DFT results

formula & symmetry & case & experiment & method & result \\
\hline
trigonal Ru$_2$BaO$_6$ (0001) & P-31m & outermost layer a half layer of Ba, subsurface 3 O, from the bulk band edges & - & DFT (r2SCAN) & surface ionization energy 3.09 eV \\
tetragonal AuPdNiTi & I-4m2 & - & - & DFT (r2SCAN) & bulk modulus 193 GPa \\
Ca4ZnO5 & I4 & neutral Ca vacancy, Ca-rich & - & DFT (r2SCAN) & formation energy 8.74 eV \\
orthorhombic ordered MgS$_{0.25}$Te$_{0.75}$ & Amm2 & - & - & r²SCAN+D3(BJ) & volume 30.1 Å³/atom \\
tetragonal Mn$_2$LaGe$_2$ & I4/mmm & - & saturation moment per atom 0.6 μB (ThCr2Si2 type, powder, 4.2 K, at 20 kOe, Faraday method) & DFT (r2SCAN) & net magnetic moment 0.00 μB/atom \\
cubic SnZn$_6$Y$_{12}$ & Im-3 & - & - & DFT (r2SCAN) & states at the Fermi level 0.58 per eV per atom \\
trigonal MnCdMgTe$_3$ & P3m1 & - & - & r²SCAN+rVV10 & hole mass (in the ab plane) 0.61 m_e; hole mass (along c) 4.6 m_e \\
Y4PtGa12 & Im-3m & - & - & PBEsol with spin–orbit coupling & phonon-limited resistivity at 300 K 29.0 μΩ cm \\
Si$_2$CN$_4$(100) covered by LiI(110) & - & - & - & r²SCAN+rVV10 with HSE06 band edges & valence offset (film less substrate) 1.18 eV; conduction offset (film less substrate) 0.374 eV \\
Zr6PtZn & I4/mmm & - & - & DFT (r2SCAN) & shear modulus 40.7 GPa; Young's modulus 109 GPa; Poisson ratio 0.34; density 8.02 g/cm³; hydrostatic bulk modulus 113 GPa; universal anisotropy index 1.6 \\
trigonal Mn$_2$CaRbBr$_8$ & P-3 & - & - & r²SCAN+U+rVV10 & net magnetic moment 0.75 μB/atom \\
Ni2Pt8Au & C2/m & - & - & DFT (r2SCAN) & states at the Fermi level per eV per atom of its element (Ni 3d) 0.75; states at the Fermi level per eV per atom of its element (Pt 5d) 0.83; states at the Fermi level per eV per atom of its element (Au 5d) 0.24 \\
CrSeAt & Pmmn & - & - & r²SCAN+rVV10 & volume 28.7 Å³/atom \\
tetragonal Zr$_5$SbAs$_2$ & I4/mcm & - & - & DFT (r2SCAN) & field gradient Vzz (Sb) 6.78 ×10²¹ V/m²; field gradient's asymmetry (Sb) 0.00; quadrupole coupling size (Sb) 89.0 MHz; highest NQR line (Sb) 26.7 MHz; field gradient Vzz (As) 6.11 ×10²¹ V/m²; field gradient's asymmetry (As) 0.52 \\
orthorhombic HfCuSr$_2$Se$_5$ & Cmc2$_1$ & - & - & r²SCAN+rVV10 & states at Fermi level with spin-orbit coupling 0.36 per eV per atom \\
orthorhombic CuY & Cmcm & - & - & DFT (r2SCAN) & unscreened plasma energy of free electrons 3.75 eV; least unscreened plasma energy over polarisations 3.36 eV; lowest plasmon 12.44 eV; plasmonic quality −ε1/ε2 at 633 nm 0.79; sunlight absorbed by an opaque piece 38 %; daylight through a 10 nm film 41 % \\
cubic ordered Ga$_{0.25}$Al$_{0.75}$P & P-43m & neutral vacant Ga site, Ga-rich & - & DFT (r2SCAN) & unrelaxed formation energy 5.00 eV; change of net moment 3 μB \\
monoclinic Te$_7$S$_2$ & C2 & temperature: 300 & - & Boltzmann equation in r²SCAN+rVV10 & mean lattice thermal conductivity at 300 K by the Boltzmann equation in r2SCAN 0.70 W/(m K); lattice thermal conductivity in its worst direction at 300 K by the Boltzmann equation in r2SCAN 0.40 W/(m K); ratio of the best direction's lattice thermal conductivity to the worst's at 300 K by the Boltzmann equation in r2SCAN 2.54; mean width of the phonons, as a share of their frequency, at 300 K by the Boltzmann equation in r2SCAN 3.30 %; share of the lattice thermal conductivity that is tunnelling between modes at 300 K by the Boltzmann equation in r2SCAN 11.91 % \\
monoclinic PdN$_2$O$_6$ (100) & P2$_1$/c & outermost layer a half layer of O, subsurface O & - & r²SCAN+rVV10 & surface energy 0.20 J/m2 \\
tetragonal PbAuNi$_2$ & P4/mmm & - & - & DFT (r2SCAN) & lowest optical phonon at the zone centre (negative if imaginary) 37.38 cm⁻¹ \\
PdI2O6 & Pbca, orthorhombic & substitutional Cl on the O site, 8c (0.12, 0.68, 0.61) & - & r²SCAN+rVV10 with HSE06 band edges & transition level above valence band (+1/0) 1.58 eV; transition level below conduction band (+1/0) 1.27 eV; transition level above valence band (0/-1) 1.79 eV; transition level below conduction band (0/-1) 1.06 eV \\
rhombohedral Co$_6$W$_7$ (10-11) & R-3m & 8.1 Å film & - & hybrid DFT (HSE06) & density of states within about 0.2 eV of the Fermi level 0.584 states/eV per atom \\
monoclinic Pd$_5$BH$_4$ & C2/m & - & - & isotropic Eliashberg theory in PBEsol & superconducting temperature by isotropic Eliashberg theory 0.5 K \\
rhombohedral Hf$_3$TeSe$_8$ & R-3m & - & - & r²SCAN+rVV10 & lowest optical phonon at the zone centre (negative if imaginary) 35.63 cm⁻¹ \\